Simulation summary

## BiGeTe₃ (R3̄), temperature: 900, bands: hse06, doping: 20
Boltzmann transport with scattering in proportion to the density of states (r2SCAN's bands fitted to HSE06's, with spin-orbit coupling) results
n-type Seebeck coefficient S (n = 10²⁰ cm⁻³, T = 900 K, scattering rate ∝ DOS): 13 μV/K
S (p = 10²⁰ cm⁻³, T = 900 K, τ⁻¹ ∝ DOS): 57 μV/K